C30H24F8N4O8 [#2] was studied in r2SCAN+rVV10, where its energy above the hull (EAH) equals 292 meV/atom, its cohesive energy per atom equals 5.02 eV/atom and its D_calc equals 1.72 g/cc. Ba12Au5O2 [C2/m] was studied in r2SCAN, where its Ba 5p electron count per atom (filled states) equals 5.9, its band center ε_5p − EF of occupied Ba states equals -14.43 eV, its Au 5d electron count per atom (filled states) equals 9.9, its band center ε_5d − EF of occupied Au states equals -4.63 eV, its O 2p electron count per atom (filled states) equals 5.3 and its band center ε_2p − EF of occupied O states equals -3.79 eV.